Within PBEsol, Si: the Si(001) surface with 1 As, 2 P and 2 H added, structure 8aadc4 is found to have an energy from the start of -1.36 eV.